AlB2-type niobium diboride, at 2 GPa; DFT (PBEsol); elastic-constant Debye temperature TD: 893.3 K [expt.: NbB2 (P6/mmm) at ambient pressure: Debye temperature = 617 K (calorimetric, low-temperature heat capacity)]
LiBaBi (space group P63/mmc); DFT (LDA); elastic-constant Debye temperature TD: 207.7 K